Computed values

Within HSE, ScGa2O4 in C2/m is found to have a unit cell volume (28 atoms) of 398.2 Å³.

Within r²SCAN, Ac2TiP2N6 in No. 166 is found to have a unit cell volume (hexagonal axes, Z = 3) of 434.3 Å³.

CuAlSiTe4 in No. 82 was studied in GGA-PBEsol, where its unit cell volume (14 atoms) equals 401.2 Å³.

Within rev-vdW-DF2, CuSbSeTe in No. 166 is found to have a unit cell volume (hexagonal axes) of 619.8 Å³ and a number of formula units Z of 6.

Rb4CuHg3F12 (rubidium copper mercury fluoride) in No. 139 was studied in r²SCAN, where its unit cell volume equals 707.6 Å³ and its number of atoms in the cell equals 40.

TaZrPt2Te8 in P2/m was studied in AM05 (remark: doubtful: it relaxed to a cell whose proportions differ from the given one's by over 8%), where its unit cell volume (Z = 1) equals 332.5 Å³.

Within rVV10, CaNaSCl in No. 160 is found to have a unit cell volume (hexagonal axes) of 291.8 Å³, a number of atoms in the cell of 12 and a volume per atom of 24.31 Å³.

Within r²SCAN, Ba2RuPbO6 (barium ruthenium lead oxide) in No. 123 is found to have a unit cell volume of 147.6 Å³ and a number of formula units Z of 1.

MgHf3N4 (magnesium hafnium nitride) in No. 221 was studied in DFT-LDA, where its unit cell volume (8 atoms) equals 86.82 Å³ and its volume per atom equals 10.85 Å³.

Li11Ni5O16 (lithium nickel oxide) in No. 8 was studied in r²SCAN+U, where its unit cell volume (Z = 2) equals 510.7 Å³.

Within LDA+SOC, MgSnBi2 in R3m is found to have a unit cell volume (hexagonal axes, 12 atoms) of 431.3 Å³ and a volume per atom of 35.94 Å³.

Within GGA-PBEsol, Y2MgB6 in R-3m is found to have a unit cell volume (hexagonal axes, Z = 3) of 300.7 Å³.

TiTa2Cr in P4/mmm was studied in r²SCAN, where its unit cell volume equals 64.56 Å³ and its number of atoms in the cell equals 4.

Ba2TaSnO6 in P4/mmm was studied in MACE-MPA-0 (machine-learned potential), where its unit cell volume (10 atoms) equals 153.4 Å³ and its volume per atom equals 15.34 Å³.

NaLa2BiO6 (sodium lanthanum bismuth oxide) in No. 14 was studied in r²SCAN, where its unit cell volume equals 293.6 Å³ and its number of atoms in the cell equals 20.

Within r²SCAN, BaTi5N6 (barium titanium nitride) in No. 129 is found to have a unit cell volume (24 atoms) of 286.1 Å³.

Hf6O (hafnium oxide) in No. 148 was studied in r²SCAN, where its unit cell volume (hexagonal axes, 21 atoms) equals 407.8 Å³.

Within r²SCAN+rVV10, K2W3Mo3Te6 (potassium tungsten molybdenum telluride) in No. 11 is found to have a unit cell volume of 1057 Å³ and a number of atoms in the cell of 28.

fluorite HfH2 in Fm-3m was studied in GGA-PBEsol, where its unit cell volume equals 103.0 Å³, its number of atoms in the cell equals 12 and its volume per atom equals 8.583 Å³.

Within PET-OMat-S (machine-learned potential), Fe2Si3Ge5As3P5 in No. 1 is found to have a unit cell volume of 321.7 Å³ and a number of formula units Z of 1.

Within DFT-LDA, SrCaNi5Zn5 intermetallic in No. 35 is found to have a unit cell volume (24 atoms) of 351.1 Å³ and a volume per atom of 14.63 Å³.

AgMnPO4 in No. 2 was studied in r²SCAN+U, where its unit cell volume (28 atoms) equals 344.7 Å³.

Within GGA-PBEsol, MgHfN2 (magnesium hafnium nitride) in No. 166 is found to have a unit cell volume (hexagonal axes, Z = 3) of 132.5 Å³.

Ni10AlGaAs2 (nickel aluminum gallium arsenide) in No. 139 was studied in r²SCAN, where its unit cell volume equals 332.5 Å³ and its number of formula units Z equals 2.